N3 Np1 O11 Rb1 (R3̄c) by r2SCAN+U -> opposite-spin valence band edge below the VBM 0.57 eV, E_CBM(opposite spin) − E_CBM 0.52 eV
Cr1 Hf1 O6 Ti1 (P4₂nm) by r2SCAN+U -> opposite-spin valence band edge below the VBM 0.20 eV, E_CBM(opposite spin) − E_CBM 1.71 eV
Cr1 Pu2 Se6 Tl3 (C2/m) by r2SCAN+rVV10 -> opposite-spin valence band edge below the VBM 0.31 eV, E_CBM(opposite spin) − E_CBM 1.00 eV
VOF (C2) by r2SCAN+U -> opposite-spin valence band edge below the VBM 2.32 eV, E_CBM(opposite spin) − E_CBM 1.43 eV